Calculated properties

Within r2SCAN+rVV10, As2O3 [P21, #4] is found to have a unit cell volume of 319.0 Å³ and a number of atoms in the cell of 20.
ZrPt [Pm-3m, #221] was studied in PBE, where its unit cell volume equals 37.64 Å³, its number of atoms in the cell equals 2 and its volume per atom equals 18.82 Å³.
Within PET-OMat-S (machine-learned potential), Hg3Zn4S3Te4 [R3m] is found to have a volume of the unit cell (hexagonal axes) of 1189 Å³ and a number of formula units Z of 3.
Within r2SCAN, RbMg2Hg2As3 [Pmmm, #47] is found to have a conventional cell volume (8 atoms) of 211.8 Å³.
Within PET-MAD-S 1.6 (machine-learned potential), alpha-Sn [Fd-3m, #227] is found to have a cell volume V of 285.0 Å³ and a number of atoms in the cell of 8.
SnOS [P4/nmm] was studied in optB88-vdW, where its unit cell volume equals 97.89 Å³ and its number of formula units Z equals 2.
Within r2SCAN, Ta5Mn4Ir [P4/mmm, #123] is found to have a cell volume V of 145.2 Å³, a number of atoms in the cell of 10 and a volume per atom of 14.52 Å³.
Sc2HgB3 [P-3m1, #164] was studied in r2SCAN+rVV10, where its conventional cell volume equals 154.1 Å³, its number of atoms in the cell equals 12 and its volume per atom equals 12.84 Å³.
Within PBEsol, SnGe [F-43m] is found to have a unit cell volume of 228.0 Å³ and a number of formula units Z of 4.
Ag3VTe4 [P-43m] was studied in r2SCAN+rVV10, where its cell volume (8 atoms) equals 252.1 Å³ and its volume per atom equals 31.51 Å³.
LaAsS [Pnma] was studied in r2SCAN, where its unit cell volume equals 288.6 Å³, its number of atoms in the cell equals 12 and its volume per atom equals 24.05 Å³.
Within r2SCAN, δ-WN [P-6m2, #187] is found to have a cell volume V (2 atoms) of 20.37 Å³ and a volume per atom of 10.18 Å³.
Ta4RuS8 [P-3m1, #164] was studied in PBE+D3(BJ), where its unit cell volume equals 225.2 Å³ and its number of formula units Z equals 1.
Sr6CoRuSi [P-1, #2] was studied in r2SCAN, where its conventional cell volume equals 687.2 Å³ and its number of formula units Z equals 2.
orthorhombic AgCNS was studied in PBEsol, where its conventional cell volume (Z = 4) equals 313.2 Å³ and its volume per atom equals 19.57 Å³.
Heusler HfPd2Sn [Fm-3m, #225] was studied in LDA, where its unit-cell volume equals 269.8 Å³, its number of formula units Z equals 4 and its volume per atom equals 16.87 Å³.
monoclinic CuF2 was studied in PBE (remark: not the ground state), where its unit cell volume (Z = 2) equals 72.13 Å³.
Within r2SCAN, Ga [P42/mnm] is found to have a cell volume V (6 atoms) of 133.5 Å³ and a volume per atom of 22.25 Å³.
Within r2SCAN+U, LiNi2FeO4 [I-4m2, #119] is found to have a volume of the conventional unit cell (16 atoms) of 142.4 Å³.
Within PBE+D3, B1 AlN is found to have a volume of the conventional unit cell of 66.27 Å³ and a number of atoms in the cell of 8.
Ti2MnRu [P4/mmm] was studied in SevenNet-l3i5 (machine-learned potential), where its cell volume equals 56.63 Å³ and its number of atoms in the cell equals 4.
Within r2SCAN, Ti2HfIr2CoAlGa [I212121, #24] is found to have a cell volume V of 474.5 Å³ and a number of atoms in the cell of 32.
Ba2BiSbO6 [R-3, #148] was studied in r2SCAN, where its unit cell volume (hexagonal axes) equals 471.6 Å³ and its number of atoms in the cell equals 30.
Within HSEsol, Nb2SnC MAX phase [P63/mmc] is found to have a volume of the conventional unit cell of 122.7 Å³, a number of formula units Z of 2 and a volume per atom of 15.34 Å³.
stannite Cu2CdGeSe4 was studied in LDA, where its unit-cell volume (Z = 2) equals 353.5 Å³.
Co4GeSi3 [P21, #4] was studied in GFN1-xTB (tight binding), where its volume of the conventional unit cell equals 185.5 Å³, its number of formula units Z equals 2 and its volume per atom equals 11.60 Å³.
Ni2MoGe2Si4 [C222, #21] was studied in PBEsol, where its volume of the unit cell (18 atoms) equals 244.2 Å³ and its volume per atom equals 13.57 Å³.
Within r2SCAN, LaB3O6 [C2/c, #15] is found to have a volume of the conventional unit cell (40 atoms) of 422.4 Å³.
Within PBEsol+D3(BJ), Cd4TeS2Se [Cm, #8] is found to have a volume of the unit cell of 436.6 Å³ and a number of formula units Z of 2.
Within HSE06, Li3TaO4 [P63mc, #186] is found to have a cell volume V (16 atoms) of 179.5 Å³ and a volume per atom of 11.22 Å³.
Within SevenNet-l3i5 (machine-learned potential), Ru3Ag2Cu2 [P-1, #2] is found to have a cell volume (Z = 1) of 104.0 Å³.
Within r2SCAN, CoZr4S8 [Pm, #6] is found to have a volume of the conventional unit cell (26 atoms) of 553.8 Å³.